First-principles data

anatase-type tin dioxide
functional: PBE
unit cell volume (Z = 4): 170.7 Å³